Calculated properties

Crystal	Space group	Theory	Result
YTi2O5F	P2_1/m	DFT (r2SCAN)	net magnetic moment μ 0.00 μB/atom
ScB3N4	P-43m	DFT (PBEsol)	frequency of the lowest Γ-point optical mode (negative values denote imaginary frequencies) 315.5 cm^-1
TaP	P6_3/mmc	r²SCAN+SOC	DOS within ~0.2 eV of EF 0.585 states/eV per atom
Sm4Tl3Si2	Cmmm	DFT (r2SCAN)	ΔEf -0.61 eV atom⁻¹